## CaSnS2 [P4/mmm, tetragonal]
SCAN results
volume of the conventional unit cell (4 atoms): 95.01 Å³
volume per atom: 23.75 Å³

## Hg3ZnS3Te [Pm, monoclinic]
MACE-MPA-0 (machine-learned potential) results
volume of the conventional unit cell (8 atoms): 220.7 Å³

## Mg2SnSe4 [Fd-3m]
MACE-MPA-0 (machine-learned potential) results
volume of the conventional unit cell (Z = 8): 1431 Å³

## ordered Mg0.6Cd0.4 [C2/m, monoclinic]
HSEsol results
volume of the conventional unit cell (10 atoms): 222.4 Å³
volume per atom: 22.24 Å³

## Na3Sr3GaAs4 [P63mc]
DFT-r2SCAN results
volume of the conventional unit cell (Z = 2): 603.7 Å³

## BC8 tin
DFT-PBEsol results
volume of the conventional unit cell (16 atoms): 502.4 Å³

## TaNb [Cmme, orthorhombic]
DFT-PBEsol results
volume of the conventional unit cell: 140.6 Å³
number of formula units Z: 4
volume per atom: 17.58 Å³

## V6CoRh5 [Immm, orthorhombic]
DFT-r2SCAN results
volume of the conventional unit cell: 317.8 Å³
number of atoms in the cell: 24

## VB (vanadium monoboride) [Pnma, orthorhombic]
DFT-r2SCAN results
volume of the conventional unit cell (Z = 4): 71.96 Å³

## Zn3SSe2 [Cc, monoclinic]
PET-OMAD-S (machine-learned potential) results
volume of the conventional unit cell: 510.1 Å³
number of atoms in the cell: 24

## Pt (platinum)
WC results
volume of the conventional unit cell: 60.94 Å³
number of atoms in the cell: 4

## rock-salt LiBr [Fm-3m]
SCAN results
volume of the conventional unit cell: 164.7 Å³
number of atoms in the cell: 8